Computed values

Q: What does r2SCAN+U give for TiZnGd2O6 (P21/c)?
A: The magnetic moment is 0.00 μ_B/atom.

Task: estimate the PBEsol result for V2Lu2O7 (I-4m2).
Answer: magnetic moment 0.18 μ_B/atom
Experimentally, V2Lu2O7 (pyrochlore, Fd-3m) has a saturation moment per atom of 0.169 μB (4.2 K).

Q: What does r²SCAN give for Fe2Zr2Hf3 (C2/m)?
A: The magnetic moment is 0.00 μ_B/atom.

Q: What does r2SCAN+U give for UYCl6 (R-3)?
A: The magnetic moment is 0.38 μ_B/atom.

Task: estimate the WC result for Ce2S2Te (P-3m1) (with the lattice vectors of Lu2S2Te).
Answer: magnetic moment 0.40 μ_B/atom

Q: What does PBEsol give for RuFeZrSr3O9 (P3m1)?
A: The magnetic moment is 0.27 μ_B/atom.

Task: estimate the optB86b-vdW result for germanium selenide (P21/m).
Answer: magnetic moment 0.00 μ_B/atom

Q: What does r²SCAN give for Mn2CrGeS6 (R3) (+4.5% uniaxial strain along [0001], other dimensions held)?
A: The magnetic moment is 1.01 μ_B/atom.